BaAgAu4 [F-43m] was studied in DFT (r2SCAN), where its cell volume (Z = 4) equals 518.9 Å³.
Ti2RuZn [P4/mmm] was studied in DFT-LDA, where its volume of the unit cell (4 atoms) equals 56.37 Å³ and its volume per atom equals 14.09 Å³.
Within DFT (PBEsol), β-LiAl [No. 227] is found to have a volume of the unit cell (Z = 8) of 254.8 Å³.
Within r2SCAN+U+rVV10, RbPbCo2Cl8 [No. 148] is found to have a unit cell volume (hexagonal axes) of 965.9 Å³ and a number of atoms in the cell of 36.
Sr4Mn3O10 [No. 64] was studied in r2SCAN+U, where its volume of the conventional unit cell (68 atoms) equals 856.1 Å³.
SrCaMg4Ag2 [No. 25] was studied in DFT (PBEsol), where its volume of the unit cell (8 atoms) equals 203.1 Å³.
Within DFT (r2SCAN), Mn2Fe5Al [No. 166] is found to have a unit cell volume (hexagonal axes) of 301.7 Å³ and a number of atoms in the cell of 24.
Au3Ge [No. 194] was studied in DFT (r2SCAN), where its cell volume V equals 143.5 Å³ and its number of formula units Z equals 2.
Within PET-MAD-S 1.6 (machine-learned potential), Pd2AuZn3 [No. 123] is found to have a cell volume of 87.26 Å³, a number of formula units Z of 1 and a volume per atom of 14.54 Å³.
Within DFT (PBEsol), CsAuMnTe2 [No. 67] (remark: not the ground state) is found to have a volume of the conventional unit cell of 660.9 Å³ and a number of atoms in the cell of 20.
Within DFT (PBEsol), Heusler TiNi2Ga [No. 225] is found to have a volume of the unit cell of 196.3 Å³ and a number of formula units Z of 4.
Within r2SCAN+D3(BJ), ZrTi3Si4 [No. 8] is found to have a unit cell volume of 244.4 Å³, a number of atoms in the cell of 16 and a volume per atom of 15.28 Å³.